## Sr2PrSbO6 (Fm-3m)
DFT-PBEsol results
remark: other calculations of this phase find no net moment
net magnetic moment per formula unit: 2.00 μB

## Sr3WO6 (#148)
hybrid DFT (HSE06) results
total magnetic moment: 0.00 μB/formula unit

## Mo2CrAs (#23)
DFT-PBE results
net moment: 0.00 μB per formula unit

## Be6TiGe2O12 (#2)
DFT (r2SCAN) results
magnetic moment: 0.00 μB per formula unit

## WSb14O24 (#1)
hybrid DFT (HSE06) results
net magnetic moment: 0.00 μB/formula unit

## La3NbS5 (#38)
r2SCAN+rVV10 results
net magnetic moment: 0.00 μB per formula unit

## TiCo (#221)
DFT (r2SCAN) results
magnetic moment: 0.89 μB/formula unit

## Cr2OSeI2 (#25)
rev-vdW-DF2 results
remark: another spin order may be lower
net moment per formula unit: 6.01 μB

## LiCuAl2S4 (#82)
DFT (r2SCAN) results
magnetic moment per formula unit: 0.00 μB

## CoNiAg14 (Cmmm)
DFT (r2SCAN) results
remark: another spin order may be lower
magnetic moment: 1.85 μB/formula unit

## VO (#57)
hybrid DFT (HSE06) results
magnetic moment: 0.00 μB per formula unit

## LiYbW2O8 (#13)
r2SCAN+D4 results
remark: in its own antiferromagnetic order
total spin moment: 0.00 μB/formula unit

## KPtAs (#193)
DFT (r2SCAN) results
total spin moment: 0.00 μB per formula unit

## VRuCuZn (#216)
optB88-vdW results
remark: another spin order may be lower
net moment: 0.69 μB per formula unit

## Sr3IrO6 (C2/m)
DFT (LDA) results
remark: another spin order may be lower
total spin moment: 1.83 μB per formula unit

## Hg4SO4 (#66)
DFT (r2SCAN) results
magnetic moment per formula unit: 0.00 μB

## Pd3TeSe5 (P21)
r2SCAN+rVV10 results
total spin moment per formula unit: 0.00 μB

## Y3Ni11 (#225)
DFT (r2SCAN) results
magnetic moment per formula unit: 2.80 μB

## CsCuF3 (#140)
DFT (r2SCAN) results
magnetic moment: 0.00 μB per formula unit

## V6Fe7 (R-3m)
DFT (r2SCAN) results
total spin moment per formula unit: 7.89 μB

## ScMgSbTe (#156)
r2SCAN+rVV10 results
net moment per formula unit: 0.00 μB

## MnFe4Ni3 (#25)
DFT (r2SCAN) results
remark: another spin order may be lower
total spin moment per formula unit: 15.96 μB

## LaNiRuSi2 (I-4m2)
DFT (r2SCAN) results
magnetic moment per formula unit: 0.00 μB

## Sm2Ru2Sn (C2/c)
DFT (r2SCAN) results
remark: 4f moments left out
total magnetic moment per formula unit: 0.00 μB